Simulation summary

| Crystal | Space group | Functional | Remark | Result |
|---|---|---|---|---|
| AsIn$_3$P$_2$ | Cc, No. 9 | r2SCAN and r2SCAN+rVV10 | signs depend on the cell's orientation | electro-optic coefficient r$_{51}$ -1.58 pm/V; electro-optic coefficient r$_{13}$ -1.57 pm/V; electro-optic coefficient r$_{31}$ 0.02 pm/V; electro-optic coefficient r$_{53}$ 0.01 pm/V |
| AuPS$_2$ | Pm, No. 6 | r2SCAN and r2SCAN+rVV10 | signs depend on the cell's orientation | electro-optic coefficient r$_{51}$ -0.36 pm/V; electro-optic coefficient r$_{33}$ -0.29 pm/V; electro-optic coefficient r$_{21}$ -0.29 pm/V; electro-optic coefficient r$_{13}$ 0.05 pm/V |
| CrCu$_2$S$_4$ | I$\bar{4}$2m, No. 121 | r2SCAN and r2SCAN+rVV10 | signs depend on the cell's orientation | electro-optic coefficient r$_{41}$ -5.41 pm/V; electro-optic coefficient r$_{63}$ -3.91 pm/V |
| CaLaMgNbO$_6$ | Cm, No. 8 | r²SCAN | signs depend on the cell's orientation | electro-optic coefficient r$_{13}$ -2.12 pm/V; electro-optic coefficient r$_{31}$ 0.96 pm/V; electro-optic coefficient r$_{11}$ -0.80 pm/V; electro-optic coefficient r$_{53}$ 0.01 pm/V |
| AsIrTe | P2$_1$3, No. 198 | r²SCAN | signs depend on the cell's orientation | electro-optic coefficient r$_{41}$ 0.45 pm/V |
| gallium metaphosphate (GaP$_3$O$_9$) | Cc, No. 9 | r²SCAN | signs depend on the cell's orientation | electro-optic coefficient r$_{13}$ -0.10 pm/V; electro-optic coefficient r$_{62}$ 0.07 pm/V; electro-optic coefficient r$_{53}$ -0.05 pm/V; electro-optic coefficient r$_{31}$ 0.05 pm/V |
| WTe2 | P-6m2 | r2SCAN and r2SCAN+rVV10 | signs depend on the cell's orientation | electro-optic coefficient r$_{22}$ -0.12 pm/V |
| Ag$_4$CdS$_7$Si$_2$ | Cc, No. 9 | r²SCAN | signs depend on the cell's orientation | electro-optic coefficient r$_{33}$ 2.49 pm/V; electro-optic coefficient r$_{13}$ -2.48 pm/V; electro-optic coefficient r$_{51}$ -1.84 pm/V; electro-optic coefficient r$_{21}$ 1.81 pm/V; electro-optic coefficient r$_{62}$ 1.77 pm/V; electro-optic coefficient r$_{42}$ 1.03 pm/V |
| PZT 75/25 (Pb$_4$Zr$_3$TiO$_{12}$) | P1, No. 1 | r²SCAN | signs depend on the cell's orientation | electro-optic coefficient r$_{63}$ 1.77 pm/V; electro-optic coefficient r$_{53}$ 1.10 pm/V; electro-optic coefficient r$_{52}$ 0.75 pm/V; electro-optic coefficient r$_{62}$ -0.71 pm/V; electro-optic coefficient r$_{21}$ -0.64 pm/V; electro-optic coefficient r$_{31}$ -0.13 pm/V |
| Ag$_3$Mg$_2$O$_6$Sb | P3$_1$12, No. 151 | r²SCAN | signs depend on the cell's orientation | electro-optic coefficient r$_{22}$ 0.00 pm/V; electro-optic coefficient r$_{41}$ 0.00 pm/V |
| BiVO4 | C2 | r²SCAN | signs depend on the cell's orientation | electro-optic coefficient r$_{63}$ -0.35 pm/V; electro-optic coefficient r$_{61}$ 0.19 pm/V |
| LaGeSbO$_{6}$ | P312 | r²SCAN | signs depend on the cell's orientation | electro-optic coefficient r$_{22}$ 0.48 pm/V; electro-optic coefficient r$_{41}$ -0.16 pm/V |
| chalcopyrite AgAlS2 | I-42d | r²SCAN | signs depend on the cell's orientation | electro-optic coefficient r$_{41}$ -1.65 pm/V; electro-optic coefficient r$_{63}$ -1.63 pm/V |
| BaAl4S7 | Pmn21 | r²SCAN | signs depend on the cell's orientation | electro-optic coefficient r$_{33}$ 2.51 pm/V; electro-optic coefficient r$_{13}$ -1.28 pm/V; electro-optic coefficient r$_{23}$ -0.70 pm/V; electro-optic coefficient r$_{51}$ -0.57 pm/V; electro-optic coefficient r$_{42}$ -0.47 pm/V |